Computed values

With PBEsol, we obtain for NiCN2 (R-3m) (-4.5% biaxial strain in the (0001) plane, other dimensions held) a frequency of the highest optical mode at Γ in the computed cell of 2008 1/cm.